Within MACE-MPA-0 (machine-learned potential), HfTi2VN4 in P3m1 is found to have a lowest optical-branch frequency at the BZ center (negative for an imaginary mode) of 101.0 cm⁻¹.